Calculations on In on Zn's site in ZnO (space group P63mc) (site 2b at 1/3 2/3 0.17) with hybrid DFT (HSE06) yield a (+1/0) charge transition level above the VBM of 2.41 eV and a (+1/0) charge transition level below the CBM of 0.03 eV. As measured, ZnO (wurtzite, P63mc) has a defect level below the conduction band of 63.2 meV (for In, donor, Zn site, liquid-helium temperature).
With DD-RSH-CAM, we obtain for the F vacancy (V_F) in SrCaNF (space group R3m, No. 160) a (+1/0) charge transition level above the VBM of 1.64 eV, a (+1/0) charge transition level below the CBM of 2.08 eV, a (0/-1) charge transition level above the VBM of 2.71 eV and a (0/-1) charge transition level below the CBM of 1.00 eV.
With hybrid DFT (HSE06), we obtain for the F–vacancy complex (F_O–V_Hf) in HfO2 (space group Pca21, No. 29) (remark: F_O–v_Hf can rearrange into a lower defect) a (-1/-3) charge transition level above the VBM of 1.73 eV and a (-1/-3) charge transition level below the CBM of 4.36 eV.
With r2SCAN+rVV10 with HSE06 band edges, we obtain for N on Te's site in Cu2Al2Te3Se (space group C2) (site 4c at 0.25 0.74 0.76) a (0/-1) charge transition level above the VBM of 0.06 eV and a (0/-1) charge transition level below the CBM of 1.99 eV.
Calculations on S incorporated on the F sublattice (S_F) in Sr3B6O11F2 (space group P21, No. 4) (site 2a at 0.37 0.92 0.39) with hybrid DFT (HSE06) yield a (+3/+2) charge transition level above the VBM of 0.77 eV, a (+3/+2) charge transition level below the CBM of 6.47 eV, a (+2/+1) charge transition level above the VBM of 0.84 eV, a (+2/+1) charge transition level below the CBM of 6.40 eV, a (+1/0) charge transition level above the VBM of 2.52 eV and a (+1/0) charge transition level below the CBM of 4.72 eV.
Calculations on Zr incorporated on the Y sublattice (Zr_Y) in Y2SiO5 (space group P21/c, No. 14) (site 4e at 0.03 0.13 0.23) with r2SCAN with HSE06 band edges yield a (+1/0) charge transition level above the VBM of 5.21 eV, a (+1/0) charge transition level below the CBM of 1.31 eV, a (0/-1) charge transition level above the VBM of 5.69 eV and a (0/-1) charge transition level below the CBM of 0.83 eV.
With hybrid DFT (HSE06), we obtain for Lu vacancy in TlLuTe2 (space group R-3m) a (0/-1) charge transition level above the VBM of 0.00 eV, a (0/-1) charge transition level below the CBM of 0.96 eV, a (-1/-2) charge transition level above the VBM of 0.03 eV, a (-1/-2) charge transition level below the CBM of 0.93 eV, a (-2/-3) charge transition level above the VBM of 0.06 eV and a (-2/-3) charge transition level below the CBM of 0.90 eV.
Calculations on As incorporated on the Se sublattice (As_Se) in GaSe2 (space group P1, No. 1) (site 1a at 0.5 0.89 0.24) with r2SCAN+rVV10 with HSE06 band edges yield a (0/-1) charge transition level above the VBM of 0.15 eV and a (0/-1) charge transition level below the CBM of 1.45 eV.
With r2SCAN with HSE06 band edges, we obtain for a native Si interstitial (Si_i) in K2NiF4-type Ca2SiO4 a (+4/0) charge transition level above the VBM of 3.55 eV, a (+4/0) charge transition level below the CBM of 2.58 eV, a (0/-1) charge transition level above the VBM of 3.79 eV, a (0/-1) charge transition level below the CBM of 2.34 eV, a (-1/-2) charge transition level above the VBM of 4.73 eV and a (-1/-2) charge transition level below the CBM of 1.40 eV.
With r2SCAN with HSE06 band edges, we obtain for Zr on Nd's site in KNaNdTaO5 (space group P4/nmm) (remark: further charges may be stable; 4f levels left out) a (+1/0) charge transition level above the VBM of 4.03 eV and a (+1/0) charge transition level below the CBM of 0.94 eV.
With PBE0, we obtain for the Si–Sr complex (Si_Hf–Sr_Hf) in ordered Hf0.5Zr0.5O2 (space group Pc, No. 7) (an ordered alloy) (remark: the host may rearrange around Si_Hf–Sr_Hf(0)) a (0/-2) charge transition level above the VBM of 2.02 eV.
With r2SCAN+rVV10 with HSE06 band edges, we obtain for Mg vacancy in Mg2HgZnSe4 (space group I-42m) a (+2/0) charge transition level above the VBM of 0.55 eV, a (+2/0) charge transition level below the CBM of 1.58 eV, a (-1/-2) charge transition level above the VBM of 1.21 eV and a (-1/-2) charge transition level below the CBM of 0.92 eV.